First-principles data

[r2SCAN] orthorhombic ScHfPd₄Si₂ (scandium hafnium palladium silicide) (Amm2, No. 38): colour CIELAB (L*) = 76, colour CIELAB (a*) = -1, colour CIELAB (b*) = -1, colour CIELAB (C*) = 2
[r2SCAN] cubic Ba₂ZrTiO₆ (barium zirconium titanium oxide) (Fm3̄m, No. 225) (remark: doubtful: two programs disagree under PBEsol): static dielectric constant = 125.8
[r²SCAN+rVV10] monoclinic TiSe (titanium monoselenide) (P2₁/m, No. 11): mean Bader basin volume (Ti) = 11.6 Å³, mean Bader basin volume (Se) = 25.3 Å³
[PBE] CoBr2 (P-3m1): lattice constant a = 3.764 Å, lattice constant c = 6.989 Å [experiment: a = 3.7, c = 6.13 Å (CdI2 type (C6))]